Simulation summary

Ba₃SrIn₄P₄ (space group I4mm) / r2SCAN / volume of the conventional unit cell 775.6 Å³ / number of formula units Z 2
KHO (space group P2₁/c) / PBEsol / volume of the conventional unit cell (12 atoms) 158.2 Å³
InGaP₂ (space group P3m1) / PET-OMat-S (machine-learned potential) / unit-cell volume 94.58 Å³ / number of formula units Z 1
Ag₂CuPSe₄ (space group Pmn2₁) / r2SCAN / conventional cell volume (16 atoms) 366.9 Å³ / volume per atom 22.93 Å³